Computed values

Calculations on P4/mmm Sr2Nb5O9(001) on P3121 Te(10-10) with r2SCAN+rVV10 with HSE06 band edges (remark: this method failed a lab check: a barrier's change between two metals on one substrate) yield an n-type barrier height of 0.0544 eV and a p-type barrier height of 0.357 eV.
With r2SCAN with HSE06 band edges, we obtain for Ho deposited on AlGaAs2(001) (remark: this method failed a lab check: a barrier's change between two contacts on one III–V crystal; this method failed a lab check: a barrier's change between two nitrides or other such compounds on Si or Ge; 4f levels left out) an n-type barrier height of 0.320 eV and a p-type barrier height of 1.42 eV.